Calculated properties

r2SCAN+rVV10 run on Au(AsF6)F [P21/c] finished: energy above hull = 10 meV/atom, cohesive energy = 3.30 eV/atom, density = 5.18 g/cm³, formation energy with spin-orbit coupling = -1.851 eV/atom
r2SCAN+U run on Cs2Cu(SeO4)2 [P-1] finished: energy above hull = 0.0 meV/atom, density = 3.72 g/cm³
r2SCAN+rVV10 run on triclinic K2PuCl6 [P-1, no. 2] finished: energy above hull = 9 meV/atom, cohesive energy = 3.75 eV/atom, density = 3.38 g/cm³, formation energy with spin-orbit coupling = -2.271 eV/atom
r2SCAN+rVV10 run on rhombohedral SrMgAsI [R-3m, no. 166] finished: energy above hull = 21 meV/atom, cohesive energy = 3.50 eV/atom, density = 4.11 g/cm³, formation energy with spin-orbit coupling = -1.427 eV/atom
r2SCAN meta-GGA run on monoclinic SrZnPoO5 [C2/c, no. 15] finished: energy above hull = 18 meV/atom, cohesive energy = 4.10 eV/atom, density = 6.23 g/cm³, formation energy with spin-orbit coupling = -1.549 eV/atom
r2SCAN+rVV10 run on C10H5BrF6O3S [P-1] finished: energy above hull = 299 meV/atom, cohesive energy = 4.81 eV/atom, density = 2.16 g/cm³
r2SCAN+rVV10 run on triclinic C11H8FNO [P-1, no. 2] finished: energy above hull = 262 meV/atom, cohesive energy = 5.27 eV/atom, density = 1.53 g/cm³
r2SCAN+U run on orthorhombic Cs2MnV2O6Cl2 [Cmm2, no. 35] finished: energy above hull = 4 meV/atom, density = 3.56 g/cm³
r2SCAN+rVV10 run on C12H20CuN10O6 [P-1] finished: energy above hull = 328 meV/atom, cohesive energy = 4.44 eV/atom, density = 1.81 g/cm³
r2SCAN meta-GGA run on monoclinic Sr3CdTa2O9 [C2, no. 5] finished: energy above hull = 2 meV/atom, cohesive energy = 6.23 eV/atom, density = 7.15 g/cm³, formation energy with spin-orbit coupling = -3.030 eV/atom
r2SCAN+rVV10 run on triclinic CsPb2PdBr8 [P-1, no. 2] finished: energy above hull = 51 meV/atom, cohesive energy = 2.91 eV/atom, density = 5.61 g/cm³, formation energy with spin-orbit coupling = -0.926 eV/atom
r2SCAN+rVV10 run on tetragonal LiAgCu2Br4 [I-42m, no. 121] finished: energy above hull = 57 meV/atom, cohesive energy = 3.04 eV/atom, density = 4.79 g/cm³
r2SCAN meta-GGA run on monoclinic Cs2HgOsF6 [C2/m, no. 12] finished: energy above hull = 66 meV/atom, cohesive energy = 3.74 eV/atom, density = 5.55 g/cm³, formation energy with spin-orbit coupling = -2.220 eV/atom
r2SCAN+rVV10 run on rhombohedral Cs2K2HgAs2 [R-3m, no. 166] finished: energy above hull = 12 meV/atom, cohesive energy = 2.02 eV/atom, density = 3.92 g/cm³, formation energy with spin-orbit coupling = -0.565 eV/atom
r2SCAN meta-GGA run on Li6AsS5At [P1] finished: energy above hull = 0.0 meV/atom, density = 2.95 g/cm³, formation energy with spin-orbit coupling = -1.101 eV/atom
r2SCAN+rVV10 run on orthorhombic V(CN2)F [Cmcm, no. 63] finished: energy above hull = 245 meV/atom, cohesive energy = 5.66 eV/atom, density = 3.44 g/cm³
r2SCAN+rVV10 run on monoclinic Sb(HF2)F4 [C2/m, no. 12] finished: energy above hull = 9 meV/atom, cohesive energy = 3.55 eV/atom, density = 3.86 g/cm³, formation energy with spin-orbit coupling = -2.238 eV/atom
r2SCAN+rVV10 run on matlockite-type BaIF [P4/nmm] finished: energy above hull = 0.0 meV/atom, cohesive energy = 4.76 eV/atom, density = 5.50 g/cm³, formation energy with spin-orbit coupling = -3.229 eV/atom [experimental value: BaIF (P4/nmm): density = 5.45 g/cm³ (Eu-doped)]
r2SCAN meta-GGA run on Na4Y3CrS8 [R-3m] finished: energy above hull = 49 meV/atom, cohesive energy = 4.61 eV/atom, density = 3.22 g/cm³
r2SCAN+U+rVV10 run on monoclinic AgCuBr4 [C2/c, no. 15] finished: energy above hull = 12 meV/atom, density = 5.05 g/cm³
r2SCAN meta-GGA run on trigonal BaPtV2O8 [P-3, no. 147] finished: energy above hull = 12 meV/atom, cohesive energy = 5.59 eV/atom, density = 5.39 g/cm³, formation energy with spin-orbit coupling = -2.286 eV/atom
r2SCAN+rVV10 run on triclinic C13H9NO6 [P-1, no. 2] finished: energy above hull = 345 meV/atom, cohesive energy = 5.22 eV/atom, density = 1.66 g/cm³
r2SCAN+rVV10 run on monoclinic C9H9Br2CuN2 [C2/m, no. 12] finished: energy above hull = 247 meV/atom, cohesive energy = 4.74 eV/atom, density = 2.39 g/cm³
r2SCAN meta-GGA run on Rb3PrO3 [Imma] (remark: 4f levels left out) finished: energy above hull = 33 meV/atom, density = 4.45 g/cm³